Simulation summary

Calculations on Cs2PbSnBr6 (space group P4/mmm) with PBE yield a volume of the unit cell of 423.6 Å³ and a number of atoms in the cell of 10.

Calculations on HfSi3CGe3 (space group Pmm2) with PET-MAD-S 1.6 (machine-learned potential) yield a unit cell volume (Z = 1) of 156.8 Å³.

With BEEF-vdW, we obtain for ZrNb2Mn3 (space group I4/mmm) a unit cell volume (Z = 4) of 358.9 Å³.

With r²SCAN, we obtain for LiBeP (space group P4/nmm) a cell volume V (Z = 2) of 78.99 Å³ and a volume per atom of 13.16 Å³.